First-principles data

Within r²SCAN, ZnAl2Se4 (C2/m) is found to have a unit-cell volume of 287.4 Å³ and a number of atoms in the cell of 14.